Computed values

Task: estimate the r²SCAN result for Cu1 Ge1 Nd1 (I4₁md).
Answer: average energy of a set of vacancies 1.93 eV

Q: What does r²SCAN give for In5 Y1 (Cmmm)?
A: The average energy of a set of vacancies is 0.12 eV.